First-principles data

* BiCdS2Cl [Pnma]: DFT (r2SCAN) phonon entropy Sph(50 K) 32.5 J/(mol K), phonon entropy Sph(100 K) 77.5 J/(mol K), phonon entropy Sph(200 K) 146.0 J/(mol K), phonon entropy Sph(298 K) 192.0 J/(mol K), phonon entropy Sph(600 K) 276.5 J/(mol K), phonon entropy Sph(1000 K) 339.5 J/(mol K)
* high-pressure uranic oxide (UO3): DFT (r2SCAN) phonon entropy Sph(50 K) 7.6 J/(mol K), phonon entropy Sph(100 K) 25.6 J/(mol K), phonon entropy Sph(200 K) 61.6 J/(mol K), phonon entropy Sph(298 K) 90.4 J/(mol K), phonon entropy Sph(600 K) 151.2 J/(mol K), phonon entropy Sph(1000 K) 200.0 J/(mol K); vs experiment: UO3 (phase not stated): standard entropy = 96.11 J/(mol K) (298.15 K)
* lithium phosphide LiP5 [Pna21, no. 33]: DFT (r2SCAN) phonon entropy Sph(50 K) 11.4 J/(mol K), phonon entropy Sph(100 K) 38.4 J/(mol K), phonon entropy Sph(200 K) 94.8 J/(mol K), phonon entropy Sph(298 K) 141.0 J/(mol K), phonon entropy Sph(600 K) 236.4 J/(mol K), phonon entropy Sph(1000 K) 310.2 J/(mol K)
* NaO8PrSe2 [P-1, no. 2]: DFT (r2SCAN) phonon entropy Sph(50 K) 26 J/(mol K), phonon entropy Sph(100 K) 85 J/(mol K), phonon entropy Sph(200 K) 190 J/(mol K), phonon entropy Sph(298 K) 271 J/(mol K), phonon entropy Sph(600 K) 446 J/(mol K), phonon entropy Sph(1000 K) 590 J/(mol K)
* As2CaO6 [P-31m, no. 162]: DFT (r2SCAN) phonon entropy Sph(50 K) 5.4 J/(mol K), phonon entropy Sph(100 K) 26.1 J/(mol K), phonon entropy Sph(200 K) 81.0 J/(mol K), phonon entropy Sph(298 K) 134.1 J/(mol K), phonon entropy Sph(600 K) 261.0 J/(mol K), phonon entropy Sph(1000 K) 368.1 J/(mol K)
* Cu2O3 [Ia-3]: DFT (r2SCAN) phonon entropy Sph(50 K) 4.5 J/(mol K), phonon entropy Sph(100 K) 21.0 J/(mol K), phonon entropy Sph(200 K) 61.0 J/(mol K), phonon entropy Sph(298 K) 96.0 J/(mol K), phonon entropy Sph(600 K) 172.0 J/(mol K), phonon entropy Sph(1000 K) 233.0 J/(mol K)
* TiW7 intermetallic [P4/mmm, no. 123]: DFT (r2SCAN) phonon entropy Sph(50 K) 15.2 J/(mol K), phonon entropy Sph(100 K) 71.2 J/(mol K), phonon entropy Sph(200 K) 174.4 J/(mol K), phonon entropy Sph(298 K) 247.2 J/(mol K), phonon entropy Sph(600 K) 381.6 J/(mol K), phonon entropy Sph(1000 K) 482.4 J/(mol K)
* gadolinium hafnium oxide Gd4Hf3O12 [P-1, no. 2]: DFT (r2SCAN) phonon entropy Sph(50 K) 30 J/(mol K), phonon entropy Sph(100 K) 108 J/(mol K), phonon entropy Sph(200 K) 272 J/(mol K), phonon entropy Sph(298 K) 408 J/(mol K), phonon entropy Sph(600 K) 699 J/(mol K), phonon entropy Sph(1000 K) 933 J/(mol K)
* YZnF5 [C2/c]: DFT (r2SCAN) phonon entropy Sph(50 K) 16.1 J/(mol K), phonon entropy Sph(100 K) 55.3 J/(mol K), phonon entropy Sph(200 K) 130.2 J/(mol K), phonon entropy Sph(298 K) 186.9 J/(mol K), phonon entropy Sph(600 K) 299.6 J/(mol K), phonon entropy Sph(1000 K) 386.4 J/(mol K)
* B3Ca4LiN6 [Im-3m, no. 229]: DFT (r2SCAN) phonon entropy Sph(50 K) 8 J/(mol K), phonon entropy Sph(100 K) 52 J/(mol K), phonon entropy Sph(200 K) 160 J/(mol K), phonon entropy Sph(298 K) 251 J/(mol K), phonon entropy Sph(600 K) 447 J/(mol K), phonon entropy Sph(1000 K) 609 J/(mol K)
* 4H-PbI2 [P63mc]: r2SCAN+rVV10 phonon entropy Sph(50 K) 48.6 J/(mol K), phonon entropy Sph(100 K) 92.4 J/(mol K), phonon entropy Sph(200 K) 141.9 J/(mol K), phonon entropy Sph(298 K) 171.3 J/(mol K), phonon entropy Sph(600 K) 223.5 J/(mol K), phonon entropy Sph(1000 K) 261.6 J/(mol K); vs experiment: PbI2 (P-3m1): standard entropy = 176.7 J/(mol K) (298 K)
* cesium yttrium bromide Cs3Y2Br9 [R-3c, no. 167]: r2SCAN+rVV10 phonon entropy Sph(50 K) 178 J/(mol K), phonon entropy Sph(100 K) 357 J/(mol K), phonon entropy Sph(200 K) 577 J/(mol K), phonon entropy Sph(298 K) 711 J/(mol K), phonon entropy Sph(600 K) 952 J/(mol K), phonon entropy Sph(1000 K) 1130 J/(mol K)
* Ba2Bi2O2S3 [C2/m]: r2SCAN+rVV10 phonon entropy Sph(50 K) 47.7 J/(mol K), phonon entropy Sph(100 K) 123.3 J/(mol K), phonon entropy Sph(200 K) 239.4 J/(mol K), phonon entropy Sph(298 K) 318.6 J/(mol K), phonon entropy Sph(600 K) 468.0 J/(mol K), phonon entropy Sph(1000 K) 580.5 J/(mol K)
* barium copper hafnium sulfide Ba2Cu2HfS5 [C2/m, no. 12]: DFT (r2SCAN) phonon entropy Sph(50 K) 48 J/(mol K), phonon entropy Sph(100 K) 129 J/(mol K), phonon entropy Sph(200 K) 260 J/(mol K), phonon entropy Sph(298 K) 350 J/(mol K), phonon entropy Sph(600 K) 518 J/(mol K), phonon entropy Sph(1000 K) 644 J/(mol K)
* wadeite-type O9Rb2Si3Sn: DFT (r2SCAN) phonon entropy Sph(50 K) 30 J/(mol K), phonon entropy Sph(100 K) 90 J/(mol K), phonon entropy Sph(200 K) 202 J/(mol K), phonon entropy Sph(298 K) 296 J/(mol K), phonon entropy Sph(600 K) 502 J/(mol K), phonon entropy Sph(1000 K) 678 J/(mol K)
* F2O6P2Ti [P-3, no. 147]: r2SCAN+rVV10 phonon entropy Sph(50 K) 13 J/(mol K), phonon entropy Sph(100 K) 46 J/(mol K), phonon entropy Sph(200 K) 118 J/(mol K), phonon entropy Sph(298 K) 180 J/(mol K), phonon entropy Sph(600 K) 327 J/(mol K), phonon entropy Sph(1000 K) 453 J/(mol K)